Computed values

formula & symmetry & method & result \\
\hline
Sr₄Sb₂Se & I4̄2d & r2SCAN+rVV10 & cell volume (28 atoms) 938.3 Å³; volume per atom 33.51 Å³ \\
VWB₄ & P6̄m2 & PET-OMat-S (machine-learned potential) & unit-cell volume (12 atoms) 105.9 Å³ \\
CaPb₄Te₂Se₃ & Cm & GGA-PBEsol & unit-cell volume (20 atoms) 600.3 Å³ \\
NaAgPtH6 & P312 & HSE & conventional cell volume (Z = 1) 105.2 Å³; volume per atom 11.68 Å³ \\
ZrCu₂Zn & Fm3̄m & WC & conventional cell volume (16 atoms) 227.3 Å³ \\
VNbC₂ & C2/m & PET-OMAD-S (machine-learned potential) & volume of the unit cell 238.2 Å³; number of atoms in the cell 24 \\
RuCuZn₂ & P4/mmm & DFT-LDA & cell volume V (Z = 1) 49.25 Å³ \\
TiNbMo14 & Cmmm & r²SCAN & conventional cell volume (Z = 2) 506.4 Å³ \\
KGaTe2 & I4/mcm & r²SCAN & cell volume 522.1 Å³; number of atoms in the cell 16 \\
Pb₂Cd₂SSe₃ & P3m1 & PET-OMAD-S (machine-learned potential) & cell volume V 253.5 Å³; number of formula units Z 1 \\
In2O & Pn-3m & GGA-PBEsol & volume of the conventional unit cell 125.9 Å³; number of formula units Z 2 \\
TlInIBr & P4mm & DFT-LDA & conventional cell volume 124.9 Å³; number of atoms in the cell 4 \\